DFT results

MnPt₂Rh in Cmmm, No. 65 by r2SCAN => Mn-site μ_spin magnitude (incl. SOC) 4.03 μ_B, Rh-site μ_spin magnitude (incl. SOC) 0.16 μ_B